Simulation summary

Formula & Space group & System & Functional & Remark & Result \\
\hline
CuP3O8 & C2/m & electrons & HSE06 + SOC & - & largest ratio of power factor to scattering time at 300 K 6.3 ×10¹⁰ W/(m K² s); largest ratio of power factor to scattering time at 600 K 18 ×10¹⁰ W/(m K² s); largest ratio of power factor to scattering time at 900 K 31 ×10¹⁰ W/(m K² s) \\
Pt2BaS4 & P21/m, No. 11 & conduction electrons & r2SCAN + SOC & - & largest ratio of power factor to scattering time at 300 K 7.0 ×10¹⁰ W/(m K² s); largest ratio of power factor to scattering time at 600 K 16 ×10¹⁰ W/(m K² s); largest ratio of power factor to scattering time at 900 K 24 ×10¹⁰ W/(m K² s) \\
BaNb2O11As2 & R-3m, No. 166 & conduction electrons & r2SCAN + SOC & - & largest ratio of power factor to scattering time at 300 K 17 ×10¹⁰ W/(m K² s); largest ratio of power factor to scattering time at 600 K 41 ×10¹⁰ W/(m K² s); largest ratio of power factor to scattering time at 900 K 63 ×10¹⁰ W/(m K² s) \\
La3Ge3Cl2 & C2/m, No. 12 & conduction electrons & HSE06 + SOC & - & largest ratio of power factor to scattering time at 300 K 0.54 ×10¹⁰ W/(m K² s); largest ratio of power factor to scattering time at 600 K 2.2 ×10¹⁰ W/(m K² s); largest ratio of power factor to scattering time at 900 K 5.6 ×10¹⁰ W/(m K² s) \\
KBPO4F & Cc, No. 9 & positive charge carriers (holes) & r2SCAN + SOC & The holes are so heavy that they may hop rather than move in bands, which the calculation assumes & largest ratio of power factor to scattering time at 300 K 3.8 ×10¹⁰ W/(m K² s); largest ratio of power factor to scattering time at 600 K 3.1 ×10¹⁰ W/(m K² s); largest ratio of power factor to scattering time at 900 K 3.0 ×10¹⁰ W/(m K² s) \\
Sr3SnTe4 & P4/mmm & holes & r2SCAN + SOC & The undoped crystal's own electrons and holes change the coefficient by 10 μV/K or more up to 10¹⁸ per cm³ at 900 K, and the second set's often at heavier doping and lower temperature too. Those values hang on the gap, and on giving electrons and holes the same relaxation time. r2SCAN usually makes a gap too narrow. HSE06 gives these bands a gap of 1.06 eV & peak relaxation-time-normalized power factor at 300 K with S at least 100 μV K⁻¹ in absolute value 8.6 ×10¹⁰ W/(m K² s); peak relaxation-time-normalized power factor at 600 K with S at least 100 μV K⁻¹ in absolute value 16 ×10¹⁰ W/(m K² s) \\
Ta6Mg3O11 & P-3m1, No. 164 & positive charge carriers (holes) & HSE06 + SOC & - & largest ratio of power factor to scattering time at 300 K 4.8 ×10¹⁰ W/(m K² s); largest ratio of power factor to scattering time at 600 K 11 ×10¹⁰ W/(m K² s); largest ratio of power factor to scattering time at 900 K 16 ×10¹⁰ W/(m K² s) \\
Cu5YBa2S6 & C2/m, No. 12 & conduction electrons & HSE06 + SOC & - & peak relaxation-time-normalized power factor at 900 K with S at least 100 μV K⁻¹ in absolute value 22 ×10¹⁰ W/(m K² s) \\
CuBaAs & P-6m2, No. 187 & positive charge carriers (holes) & r2SCAN + SOC & The undoped crystal's own electrons and holes change the coefficient by 10 μV/K or more up to 10¹⁸ per cm³ at 300 K, up to 10¹⁹ at 600 K and up to 10²⁰ at 900 K, and the second set's often at heavier doping and lower temperature too. Those values hang on the gap, and on giving electrons and holes the same relaxation time. r2SCAN usually makes a gap too narrow. HSE06 gives these bands a gap of 0.55 eV & largest ratio of power factor to scattering time at 300 K 5.5 ×10¹⁰ W/(m K² s); largest ratio of power factor to scattering time at 600 K 17 ×10¹⁰ W/(m K² s); largest ratio of power factor to scattering time at 900 K 31 ×10¹⁰ W/(m K² s) \\
PbIn4Sr3 & Cmcm, No. 63 & conduction electrons & r2SCAN + SOC & The undoped crystal's own electrons and holes change the coefficient by 10 μV/K or more up to 10²¹ per cm³ at 300 K, up to 10²¹ at 600 K and up to 10²¹ at 900 K, and the second set's often at heavier doping and lower temperature too. Those values, of which some even have their sign reversed, hang on the overlap, and on giving electrons and holes the same relaxation time. r2SCAN can close a real gap. HSE06 gives these bands no gap & largest ratio of power factor to scattering time at 300 K 0.97 ×10¹⁰ W/(m K² s); largest ratio of power factor to scattering time at 600 K 2.2 ×10¹⁰ W/(m K² s); largest ratio of power factor to scattering time at 900 K 2.1 ×10¹⁰ W/(m K² s) \\
Ag3ScAs2O8 & C2/m, No. 12 & positive charge carriers (holes) & HSE06 + SOC & The holes are so heavy that they may hop rather than move in bands, which the calculation assumes & largest ratio of power factor to scattering time at 300 K 13 ×10¹⁰ W/(m K² s); largest ratio of power factor to scattering time at 600 K 12 ×10¹⁰ W/(m K² s); largest ratio of power factor to scattering time at 900 K 10 ×10¹⁰ W/(m K² s) \\
Ga2Si2O7 & P21/c & holes & r2SCAN + SOC & The holes are so heavy that they may hop rather than move in bands, which the calculation assumes & largest ratio of power factor to scattering time at 300 K 19 ×10¹⁰ W/(m K² s); largest ratio of power factor to scattering time at 600 K 22 ×10¹⁰ W/(m K² s); largest ratio of power factor to scattering time at 900 K 22 ×10¹⁰ W/(m K² s) \\
SrB2O4 & P21/c, No. 14 & positive charge carriers (holes) & HSE06 + SOC & The holes are so heavy that they may hop rather than move in bands, which the calculation assumes & largest ratio of power factor to scattering time at 300 K 12 ×10¹⁰ W/(m K² s); largest ratio of power factor to scattering time at 600 K 13 ×10¹⁰ W/(m K² s); largest ratio of power factor to scattering time at 900 K 13 ×10¹⁰ W/(m K² s) \\
alpha-SnS & Pnma, No. 62 & conduction electrons & r2SCAN + SOC & The undoped crystal's own electrons and holes change the coefficient by 10 μV/K or more up to 10¹⁸ per cm³ at 900 K, and the second set's often at heavier doping and lower temperature too. Those values hang on the gap, and on giving electrons and holes the same relaxation time. r2SCAN usually makes a gap too narrow. HSE06 gives these bands a gap of 1.17 eV & peak relaxation-time-normalized power factor at 300 K with S at least 100 μV K⁻¹ in absolute value 4.7 ×10¹⁰ W/(m K² s); peak relaxation-time-normalized power factor at 600 K with S at least 100 μV K⁻¹ in absolute value 45 ×10¹⁰ W/(m K² s) \\
La6MgSn2S14 & P3 & holes & r2SCAN + SOC & - & largest ratio of power factor to scattering time at 300 K 4.4 ×10¹⁰ W/(m K² s); largest ratio of power factor to scattering time at 600 K 11 ×10¹⁰ W/(m K² s); largest ratio of power factor to scattering time at 900 K 16 ×10¹⁰ W/(m K² s) \\
SnZn2O4 & Cmmm, No. 65 & positive charge carriers (holes) & r2SCAN + SOC & The undoped crystal's own electrons and holes change the coefficient by 10 μV/K or more up to 10¹⁸ per cm³ at 900 K, and the second set's often at heavier doping and lower temperature too. Those values hang on the gap, and on giving electrons and holes the same relaxation time. r2SCAN usually makes a gap too narrow. HSE06 gives these bands a gap of 2.49 eV & largest ratio of power factor to scattering time at 300 K 27 ×10¹⁰ W/(m K² s); largest ratio of power factor to scattering time at 600 K 48 ×10¹⁰ W/(m K² s); largest ratio of power factor to scattering time at 900 K 59 ×10¹⁰ W/(m K² s) \\